- scandium aluminate [R3c, rhombohedral]: DFT (PBE) volume of the conventional unit cell (hexagonal axes) 302.0 Å³, number of atoms in the cell 30
- TiVSi₄ [F222, orthorhombic]: DFT-LDA volume of the conventional unit cell (Z = 4) 309.2 Å³
- Cd5HgSe6 [Cm]: Stillinger-Weber (force field) volume of the conventional unit cell 666.2 Å³, number of formula units Z 2, volume per atom 27.76 Å³
- ordered In₀.₅Al₀.₅S [C2, monoclinic]: PET-MAD-S 1.6 (machine-learned potential) (remark: doubtful: it relaxed to a cell whose proportions differ from the given one's by over 8%) volume of the conventional unit cell 406.5 Å³, number of atoms in the cell 16
- AcGaN [R3̄m, rhombohedral]: r2SCAN+rVV10 volume of the conventional unit cell (hexagonal axes) 376.0 Å³, number of formula units Z 6, volume per atom 20.89 Å³
- HfReSi [P6̄2m, hexagonal]: r2SCAN meta-GGA volume of the conventional unit cell (Z = 3) 140.8 Å³
- InAlO3 [Cm]: DFT (PBEsol) volume of the conventional unit cell 221.6 Å³, number of formula units Z 4, volume per atom 11.08 Å³
- In₂Ge₂ScGaTe₆ [C2, monoclinic]: r2SCAN+rVV10 volume of the conventional unit cell (24 atoms) 675.0 Å³
- ordered In₀.₅Ga₀.₅P [P3m1, trigonal]: PET-MAD-S 1.6 (machine-learned potential) volume of the conventional unit cell (8 atoms) 183.7 Å³
- CrRuIr₂ [P4/mmm, tetragonal]: SCAN (remark: doubtful) volume of the conventional unit cell (4 atoms) 52.77 Å³, volume per atom 13.19 Å³
- chalcopyrite ZnGeAs2 [I-42d]: DFT (PBEsol) volume of the conventional unit cell 358.9 Å³, number of formula units Z 4
- Sr₂MgZnBi₄ [I4̄m2, tetragonal]: DFT (PBEsol) volume of the conventional unit cell (16 atoms) 473.0 Å³
- BAl₃N₄ [P4̄3m, cubic]: LAK volume of the conventional unit cell 74.35 Å³, number of formula units Z 1, volume per atom 9.294 Å³
- Ag₂InBiCl₆ [R3, rhombohedral]: DFT (PBEsol) volume of the conventional unit cell (hexagonal axes, Z = 3) 811.5 Å³, volume per atom 27.05 Å³
- Ti4B2N [C2/m]: r2SCAN meta-GGA volume of the conventional unit cell (Z = 2) 159.2 Å³
- TiIr [Cmcm, orthorhombic]: AM05 volume of the conventional unit cell 232.5 Å³, number of formula units Z 8, volume per atom 14.53 Å³